Simulation summary

Within r2SCAN, Sr$_2$Pt$_3$Zn$_6$ in #189 is found to have a formation energy of -0.56 eV per atom.

In$_3$AlSb$_3$As in #8 was studied in PET-OMat-S (machine-learned potential), where its formation energy equals -0.15 eV per atom.

Within PET-OMat-S (machine-learned potential), La2CdCuSi2 in P-6m2 is found to have a formation energy of -0.53 eV per atom.

Zn$_4$BeS$_5$ in #119 was studied in r2SCAN+rVV10, where its formation energy equals -1.00 eV per atom.

Within r2SCAN, baddeleyite-type TaON is found to have a formation energy of -2.18 eV per atom.

Within r2SCAN+rVV10, FrTe$_3$Se in #2 is found to have a formation energy of -0.45 eV per atom.

RbNaTl$_2$Si$_2$ in #99 was studied in BEEF-vdW, where its formation energy equals 0.28 eV per atom.

Within HSE06, Mg$_3$Sn$_3$Se$_2$Te$_4$ in #12 is found to have a formation energy of -0.66 eV per atom.

Ba$_2$NdSbO$_6$ in #225 was studied in r2SCAN, where its formation energy equals -2.85 eV per atom.

Within PBEsol, La$_3$SiN in #62 is found to have a formation energy of -0.89 eV per atom.

Ba$_3$Cr$_2$TaO$_9$ in #40 was studied in r2SCAN+U, where its formation energy equals -2.99 eV per atom.

SrCaMn$_8$As$_4$ in #10 was studied in r2SCAN (remark: doubtful: the cells may be in different spin or electronic states, so their differences needn't come from the stated change), where its formation energy equals -0.40 eV per atom.

A random alloy of In$_{0.75}$Al$_{1.25}$O$_3$ in #167 was studied in r2SCAN, where its formation energy equals -2.65 eV per atom.

Within r2SCAN, VNi$_2$Ru in #119 is found to have a formation energy of -0.14 eV per atom.

When PdTe (P63/mmc) is measured, the formation enthalpy is -39 kJ/mol (298 K). kotulskite (PdTe) was studied in r2SCAN+rVV10, where its formation energy equals -0.35 eV per atom.

Within r2SCAN, SrZn$_{12}$ in #139 is found to have a formation energy of -0.14 eV per atom.